Calculated properties

monoclinic niobium vanadium boride (Nb2V2B3) (space group C2/m) was studied in optB88-vdW, where its cell volume equals 174.0 Å³ and its number of atoms in the cell equals 14.
Within PET-OMat-S (machine-learned potential), trigonal C4SiTaTi2 (space group P3m1) is found to have a unit cell volume (8 atoms) of 102.9 Å³.
Within r2SCANh, monoclinic niobium oxide (NbO2) (space group C2/m) is found to have a cell volume of 895.2 Å³ and a number of formula units Z of 20.
Within r2SCAN, Sc2Au6In (space group C2/m) is found to have a volume of the unit cell of 334.4 Å³ and a number of formula units Z of 2.
face-centered cubic Cu was studied in PET-MAD-S 1.6 (machine-learned potential), where its volume of the conventional unit cell (4 atoms) equals 45.85 Å³ and its volume per atom equals 11.46 Å³.
Within r2SCAN, chalcopyrite MgN2Si (space group I-42d) is found to have a volume of the conventional unit cell (Z = 4) of 168.6 Å³.
Within SCAN+rVV10, SbS2 (space group C2) is found to have a volume of the conventional unit cell of 571.7 Å³ and a number of formula units Z of 8.
Within HSE06, orthorhombic SSeTeZn3 (space group Imm2) is found to have a unit cell volume of 286.5 Å³ and a number of atoms in the cell of 12.
cubic Al3Ge3INa4O12 (space group P-43n) was studied in r2SCAN, where its conventional cell volume (46 atoms) equals 772.3 Å³ and its volume per atom equals 16.79 Å³.
monoclinic B4Ba3O17Si4 (space group C2/c) was studied in r2SCAN, where its conventional cell volume (Z = 4) equals 1383 Å³.
Within SevenNet-0+D3(BJ) (machine-learned potential), monoclinic copper cadmium iodide (CuCdI3) (space group C2/m) is found to have a unit cell volume (Z = 4) of 642.2 Å³.
Within r2SCAN+U, triclinic CuMgO7P2 (space group P-1) is found to have a unit cell volume (22 atoms) of 235.6 Å³ and a volume per atom of 10.71 Å³.
ZrTiTe4 (space group C2/m) was studied in LDA, where its conventional cell volume (12 atoms) equals 324.6 Å³.
MgCu2O3 (space group Pmmn) was studied in MACE-MPA-0 (machine-learned potential), where its volume of the unit cell equals 124.6 Å³ and its number of atoms in the cell equals 12.
monoclinic tantalum vanadium sulfide (TaVS5) (space group Pm) was studied in PBE, where its conventional cell volume equals 193.6 Å³ and its number of formula units Z equals 1.
Within HSE06, LiHfRhPb (space group F-43m) is found to have a conventional cell volume of 269.5 Å³, a number of formula units Z of 4 and a volume per atom of 16.84 Å³.
trigonal cadmium antimonide (CdSb2) (space group P-3m1) was studied in r2SCAN+rVV10, where its cell volume V (3 atoms) equals 82.89 Å³ and its volume per atom equals 27.63 Å³.
Within r2SCAN+rVV10, rhombohedral GeSb2Te4 (space group R3m) is found to have a unit-cell volume (hexagonal axes, 21 atoms) of 656.4 Å³.
Within PBE, tetragonal potassium aluminum sulfide (KAlS2) (space group I-4m2) is found to have a unit cell volume of 185.8 Å³ and a number of formula units Z of 2.
tetragonal BiCaFS2 (space group P4/nmm) was studied in PBE+D3(BJ), where its unit cell volume equals 211.7 Å³ and its number of formula units Z equals 2.
rhombohedral In-Co-Ni-Bi compound In2CoNiBi2 (space group R3m) was studied in r2SCAN, where its volume of the unit cell (hexagonal axes) equals 383.6 Å³ and its number of formula units Z equals 3.
Within HSE06, cubic As4O6 (space group Fd-3m) is found to have a volume of the unit cell (80 atoms) of 1599 Å³ and a volume per atom of 19.99 Å³.
rhombohedral AsIn2P (space group R3m) was studied in PBE, where its cell volume (hexagonal axes, 12 atoms) equals 336.1 Å³.
brookite O2Ti (space group Pbca) was studied in SevenNet-0 (machine-learned potential), where its unit cell volume equals 265.4 Å³, its number of atoms in the cell equals 24 and its volume per atom equals 11.06 Å³.
tetragonal AsBiO4 (space group I41/a) was studied in SevenNet-0 (machine-learned potential), where its cell volume V equals 314.6 Å³ and its number of formula units Z equals 4.
rock-salt LiCl (space group Fm-3m) was studied in PBE, where its conventional cell volume (8 atoms) equals 136.5 Å³ and its volume per atom equals 17.06 Å³.
LaRh2B2C (space group I4/mmm) was studied in r2SCAN, where its conventional cell volume (12 atoms) equals 155.6 Å³ and its volume per atom equals 12.96 Å³.
Within LDA, orthorhombic Ca-La-Ga-Sn compound CaLaGaSn (space group Amm2) is found to have a unit cell volume of 221.2 Å³ and a number of atoms in the cell of 8.
triclinic potassium aluminum sulfide (KAlS4) (space group P-1) was studied in r2SCAN+rVV10, where its cell volume V (Z = 2) equals 301.0 Å³.
cubic Hf-In compound HfIn (space group Pm-3m) was studied in PBEsol, where its cell volume V equals 42.42 Å³ and its number of atoms in the cell equals 2.
Within revPBE, nickeline (AsNi) is found to have a cell volume (4 atoms) of 60.25 Å³.
Within PBEsol, monoclinic Ni-Au compound NiAu5 (space group C2/m) is found to have a volume of the conventional unit cell (12 atoms) of 191.2 Å³.